Computed values

compound  space group  functional  result
La3GeBi  Cmcm  r2SCAN+rVV10  unit-cell volume (Z = 4) 659.8 Å³; volume per atom 32.99 Å³
hafnium zirconium selenide (Hf3ZrSe8)  P-42m  SevenNet-l3i5 (machine-learned potential)  cell volume V 287.8 Å³; number of formula units Z 1; volume per atom 23.98 Å³
copper cadmium gallium selenide (CuCd2GaSe4)  I-42m  r2SCAN meta-GGA  volume of the conventional unit cell (Z = 2) 402.7 Å³
tantalum manganese silicide (Ta7Mn6Si8)  P2/m  GGA-PBE  unit cell volume 298.4 Å³; number of formula units Z 1
Al2O3  R-3  GGA-PBE  volume of the unit cell (hexagonal axes) 275.9 Å³; number of atoms in the cell 30
Sc2Nb2AuAg  Cm  PET-OMat-S (machine-learned potential)  unit cell volume (12 atoms) 232.4 Å³
Ba2La2Cu2Ti2O11  P4/mmm  r2SCAN meta-GGA  unit cell volume (19 atoms) 245.1 Å³
L10 AgAu  P4/mmm  EAM (force field)  unit cell volume (2 atoms) 33.50 Å³